monoclinic Ta2Zr2C3 (C2/m, #12), (201) surface plane by r2SCAN → surface energy per unit area 2.5 J m-2
Cu4Si5S8 (I-4m2), (101) surface by r2SCAN (remark: may be polar) → surface energy per unit area 0.5 J m-2
orthorhombic Ni3O4 (Cmmm, #65), (010) surface plane by r2SCAN+U (remark: may be polar) → surface energy per unit area 1.4 J m-2
trigonal Na2N2H18B12 (P-3m1, #164), (01-11) surface plane, top layer a half-occupied layer of H, then a half-occupied layer of H and H2B by r2SCAN+rVV10 → surface energy per unit area 0.2 J m-2
cubic AlCoIrV (F-43m, #216), (110) surface plane, 8.3 Å thick film by LDA (remark: doubtful: it includes the strain energy of another functional's geometry) → surface energy per unit area 2.3 J m-2
tetragonal AgRaSF (P4/nmm, #129), (100) surface plane, 6.4 Å thick film by r2SCAN → surface energy per unit area 0.6 J m-2
TaAs (P-6m2), (21-31) surface by r2SCAN → surface energy per unit area 1.9 J m-2
PtAlSi (F-43m), (100) surface, ending in half a plane of Pt over AlSi by r2SCAN → surface energy per unit area 1.9 J m-2
orthorhombic WLaN3 (Pca21, #29), (110) surface plane by r2SCAN (remark: perhaps lowered by a distortion) → surface energy per unit area 1.4 J m-2
tetragonal Cd6Te5S (P-421m, #113), (103) surface plane by r2SCAN+rVV10 → surface energy per unit area 0.4 J m-2
orthorhombic MoW5 (Cmmm, #65), (112) surface plane by r2SCAN+rVV10 → surface energy per unit area 4.0 J m-2
rhombohedral Fe6ScGe4 (R-3m, #166), (0001) surface plane, top layer a half-occupied layer of ScGe2, then 3 Fe by r2SCAN → surface energy per unit area 1.6 J m-2
tetragonal CuAg2AsS4 (I-42m, #121), (110) surface plane by r2SCAN+rVV10 (remark: may be polar) → surface energy per unit area 0.5 J m-2
V2Mn3Ga (Cmmm), (100) surface by r2SCAN → surface energy per unit area 2.0 J m-2
orthorhombic Pt5Ta (Cmmm, #65), (010) surface plane, 11.8 Å thick film by EAM (force field) → surface energy per unit area 1.9 J m-2
monoclinic NiZnP2S6 (C2, #5), (011) surface plane by r2SCAN+rVV10 → surface energy per unit area 0.3 J m-2
InSn2Cl5 (I4/mcm), (101) surface by r2SCAN+rVV10 → surface energy per unit area 0.2 J m-2
monoclinic V3TiO8 (Cm, #8), (010) surface plane, top layer V3TiO8, then V3TiO8 by r2SCAN → surface energy per unit area 0.9 J m-2
rhombohedral ZrCsTe2 (R-3m, #166), (11-20) surface plane by r2SCAN+rVV10 → surface energy per unit area 0.4 J m-2
La2AlSi (Pmc21), (010) surface, 18.2 Å film by r2SCAN → surface energy per unit area 1.1 J m-2
monoclinic Sc8Rb3S12 (C2/m, #12), (13-3) surface plane by r2SCAN+rVV10 → surface energy per unit area 0.6 J m-2
tetragonal TaAu2CuTe4 (P-42m, #111), (100) surface plane by r2SCAN → surface energy per unit area 0.3 J m-2
tetragonal Al2Au2Zr (P4/nmm, #129), (100) surface plane, 8.1 Å thick film by r2SCAN+SOC (remark: doubtful: it includes the strain energy of another functional's geometry) → surface energy per unit area 1.5 J m-2
hexagonal Ta3C2 (P63mc, #186), (10-11) surface plane by r2SCAN → surface energy per unit area 2.8 J m-2
orthorhombic HgNiPr (Cmcm, #63), (170) surface plane, spin-restricted by r2SCAN → surface energy per unit area 1.0 J m-2
orthorhombic AlAgO2 (Pna21, #33), (100) surface plane by r2SCAN → surface energy per unit area 1.3 J m-2
orthorhombic Sn3Ga2La3 (Cmcm, #63), (111) surface plane, top layer La, then La and Ga by r2SCAN → surface energy per unit area 0.9 J m-2
tetragonal Be5ZnLiBO8 (P-42m, #111), (111) surface plane by r2SCAN (remark: may be polar) → surface energy per unit area 2.1 J m-2
orthorhombic Al10Re2Th (Cmcm, #63), (021) surface plane by r2SCAN → surface energy per unit area 1.6 J m-2
CsCl-type ScSb, (211) surface plane by r2SCAN+rVV10 (remark: perhaps lowered by a distortion) → surface energy per unit area 0.5 J m-2
Ta3As (C2/c), (20-1) surface, ending in Ta over As by r2SCAN → surface energy per unit area 2.4 J m-2
monoclinic AlBrF4 (P21/c, #14), (101) surface plane by r2SCAN → surface energy per unit area 0.4 J m-2